First-principles data

When cubic Mg6Pd16Si7 [Fm-3m] is calculated with r2SCAN, the unit-cell volume is 1742 Å³ and the number of atoms in the cell is 116. When monoclinic BN [Pm] is calculated with r2SCAN, the unit-cell volume (30 atoms) is 284.7 Å³. We ran r2SCAN on cubic Cs2RuZnC6N6 [Fm-3m] and found that its unit-cell volume (64 atoms) is 1193 Å³. We ran PET-OMat-S (machine-learned potential) on rhombohedral CsK3Cl4 [R-3m] and found that its unit-cell volume (hexagonal axes) is 845.6 Å³ and its number of atoms in the cell is 24. We ran PBE on CuPt-ordered GaInAs2 [R3m] and found that its unit-cell volume (hexagonal axes) is 320.2 Å³, its number of atoms in the cell is 12 and its volume per atom is 26.69 Å³. We ran PBEsol on Ba2La2CuAgO8 [Amm2] (remark: doubtful: it relaxed to a cell whose proportions differ from the given one's by over 8%) and found that its unit-cell volume (28 atoms) is 403.2 Å³. When monoclinic Pd4Te3SeI8 [Cm] is calculated with r2SCAN+D3(BJ), the unit-cell volume is 970.8 Å³ and the number of formula units Z is 2. When Ag2LiPO4 [I-4] is calculated with r2SCAN+D4, the unit-cell volume is 192.2 Å³, the number of atoms in the cell is 16 and the volume per atom is 12.02 Å³. We ran r2SCAN on cubic LiMgCuGa [F-43m] and found that its unit-cell volume (Z = 4) is 244.6 Å³. When tetragonal RbZr2OTe2 [P4/mmm] is calculated with r2SCAN+rVV10, the unit-cell volume is 161.0 Å³, the number of atoms in the cell is 6 and the volume per atom is 26.83 Å³. When orthorhombic Pd3S [Cmcm] is calculated with PBEsol, the unit-cell volume is 242.5 Å³ and the number of formula units Z is 4. When monoclinic Li5AgS4 [C2/m] is calculated with r2SCAN, the unit-cell volume (20 atoms) is 380.5 Å³. When rhombohedral GeHfO3 [R3m] is calculated with r2SCAN, the unit-cell volume (hexagonal axes, Z = 3) is 211.0 Å³. When monoclinic C2H6Hg [P2_1/c] is calculated with rVV10, the unit-cell volume (36 atoms) is 381.6 Å³. When C17H15NS4 [P1] is calculated with rVV10 (remark: doubtful: the cell isn't fully relaxed), the unit-cell volume (Z = 1) is 409.3 Å³. When HfZrO4 [Pmmn] is calculated with PBEsol, the unit-cell volume is 131.9 Å³ and the number of atoms in the cell is 12. When cubic Y3GaN [Pm-3m] is calculated with PET-MAD-S 1.6 (machine-learned potential), the unit-cell volume (5 atoms) is 107.3 Å³ and the volume per atom is 21.46 Å³. When cubic CoMo [Pm-3m] is calculated with LDA (remark: doubtful), the unit-cell volume is 25.16 Å³, the number of formula units Z is 1 and the volume per atom is 12.58 Å³. When tetragonal SrTiN2 [P4/nmm] is calculated with r2SCAN, the unit-cell volume (8 atoms) is 116.5 Å³ and the volume per atom is 14.56 Å³. We ran r2SCAN+rVV10 on monoclinic H3O2 [C2/c] and found that its unit-cell volume (Z = 8) is 306.0 Å³ and its volume per atom is 7.650 Å³. We ran rMS-RPBEl on Sc3Ni2Zn [P4/mmm] and found that its unit-cell volume (6 atoms) is 101.5 Å³. We ran PBEsol on bcc Fe [Im-3m] and found that its unit-cell volume is 21.66 Å³, its number of atoms in the cell is 2 and its volume per atom is 10.83 Å³. We ran r2SCAN-L on orthorhombic YInIr2O7 [Imma] and found that its unit-cell volume (44 atoms) is 520.0 Å³. We ran HSE06 on stannite Cu2ZnGeS4 and found that its unit-cell volume is 301.6 Å³, its number of formula units Z is 2 and its volume per atom is 18.85 Å³.